## bixbyite In2O3 (Ia-3), Mo on In's site next to interstitial F
HSE06 results
net spin moment at charge +1: 1 μB
net spin moment at charge 0: 2 μB

## zinc-blende GaAs (F-43m), Te on As's site next to Zn on Ga's site
HSE06 results
net spin moment at charge 0: 0 μB

## hafnon (hafnium orthosilicate), Ti–vacancy defect pair (TiHf–VHf)
HSE06 results
remark: the host may rearrange around Ti_Hf–v_Hf(+1)
net spin moment at charge +1: 1 μB

## 4H-SiC (P63mc), Ti on Si's site next to interstitial N
HSE06 results
remark: Ti_Si–N_i can rearrange into a lower defect
net spin moment at charge +2: 1 μB
net spin moment at charge 0: 1 μB
net spin moment at charge -1: 0 μB

## diamond cubic Si (Fd-3m), Sn on Si's site next to interstitial C
HSE06 results
net spin moment at charge +1: 1 μB
net spin moment at charge 0: 0 μB
net spin moment at charge -1: 1 μB

## bixbyite yttrium(III) oxide, Si–Si defect pair (SiY–SiY)
HSE06 results
remark: the host may rearrange around Si_Y–Si_Y(+4)
net spin moment at charge +4: 2 μB

## zinc-blende aluminium arsenide (F-43m, cubic), O–O defect pair (OAs–OAs)
HSE06 results
remark: the host may rearrange around O_As–O_As(-2)
net spin moment at charge -2: 0 μB

## HfZrO4 (hafnium zirconate) (Pc, monoclinic), La–Y defect pair (LaZr–YHf), an ordered alloy
HSE06 results
remark: the host may rearrange around La_Zr–Y_Hf(+2)
net spin moment at charge +2: 2 μB

## InGaZnO4 (P2/m), F on O's site next to interstitial F, an ordered alloy
HSE06 results
net spin moment at charge +2: 2 μB
net spin moment at charge +1: 1 μB
net spin moment at charge 0: 0 μB

## alpha-quartz germanium oxide, P–vacancy defect pair (PGe–VGe)
HSE06 results
remark: the host may rearrange around P_Ge–v_Ge(+1); P_Ge–v_Ge can rearrange into a lower defect
net spin moment at charge +1: 2 μB